Crystal; Functional; Longitudinal sound velocity [km s⁻¹]; v_T [km s⁻¹]; Debye characteristic temperature [K]; experiment
paraguanajuatite (bismuth selenide); r²SCAN+rVV10; 2.85; 1.65; 171; Debye temperature = 182 K (0 K)
B2 HfRh; vdW-DF2; 3.88; 1.40; 174; HfRh (phase not stated): Debye temperature = 270 K (calorimetric, annealed 3 h at 1600 C)